First-principles data

BaSnZr2O6 (Pmm2, no. 25) | PW91 | minimum optical phonon frequency ω_min at the Γ point (imaginary modes negative): 59.03 cm⁻¹